bikitaite (Li₂Al₂Si₄O₁₁(OH)₂·H₂O) in P1 was studied in r2SCAN, where its conventional cell volume (26 atoms) equals 290.7 Å³.
Within r2SCAN+rVV10, BaCeP₂ in R3̄m is found to have a unit-cell volume (hexagonal axes, 12 atoms) of 344.6 Å³ and a volume per atom of 28.72 Å³.
CsSnI2Br in Pmmm was studied in PET-OMat-S (machine-learned potential), where its cell volume V equals 229.2 Å³ and its number of formula units Z equals 1.
Pb₃S₅SeSn₃ in Cm was studied in r2SCAN+rVV10, where its unit-cell volume equals 638.5 Å³ and its number of formula units Z equals 2.
Within BEEF-vdW, Bi₂CaS₄ in R3̄m is found to have a conventional cell volume (hexagonal axes) of 574.1 Å³ and a number of atoms in the cell of 21.
HfNbC2 in P4/mmm was studied in PET-OMat-S (machine-learned potential), where its cell volume equals 47.70 Å³ and its number of atoms in the cell equals 4.
BeLiSb in P6₃mc was studied in HSE06, where its unit cell volume equals 100.0 Å³, its number of atoms in the cell equals 6 and its volume per atom equals 16.67 Å³.
Cr₁₅Ga₂Nd₂ in R3̄m was studied in PBE, where its volume of the unit cell (hexagonal axes, Z = 3) equals 808.8 Å³.
Within r2SCAN+rVV10, C₂H₄B₇N₇ in Pm is found to have a conventional cell volume (Z = 2) of 327.6 Å³.
Within MACE-MPA-0+D3(BJ) (machine-learned potential), AuK₅Sb₂ in R3̄m is found to have a unit cell volume (hexagonal axes) of 833.1 Å³, a number of formula units Z of 3 and a volume per atom of 34.71 Å³.
ScVAs2 in R-3m was studied in PBEsol, where its volume of the conventional unit cell (hexagonal axes, Z = 3) equals 212.6 Å³.
Within r2SCAN, Au₁₇Ba₂ in R3̄m is found to have a volume of the conventional unit cell (hexagonal axes, 57 atoms) of 1163 Å³.